DFT results

According to r²SCAN, Pd₅In₂Ge (Pbam) has an ε′(633 nm) of -5.1 and an imaginary relative permittivity (2nk) at 633 nm of 15.
According to r²SCAN, FeAgAl2 (P4/mmm) has an ε′(633 nm) of -2.1 and an imaginary relative permittivity (2nk) at 633 nm of 16.
According to r²SCAN, Y3Mg3Cu2Ga (P-62m) has an ε′(633 nm) of -6.3 and an imaginary relative permittivity (2nk) at 633 nm of 20.
At the r²SCAN level, Sr3AgGa2 (Cmmm) shows an ε′(633 nm) of -8.1 and an imaginary relative permittivity (2nk) at 633 nm of 9.5.
According to r²SCAN, Y₃Sc₃ReTe₂ (P6̄2m) has an ε′(633 nm) of 1.5 and an imaginary relative permittivity (2nk) at 633 nm of 18.
According to r²SCAN, MgRuPdSn (F4̄3m) has an ε′(633 nm) of -3.4 and an imaginary relative permittivity (2nk) at 633 nm of 14.
At the r²SCAN level, CrCoPt₂ (P4/mmm) shows an imaginary relative permittivity (2nk) at 633 nm of 38.
At the r²SCAN level, Sr2MgTaO6 (Fm-3m) shows an ε′(633 nm) of 2.1 and an imaginary relative permittivity (2nk) at 633 nm of 0.24.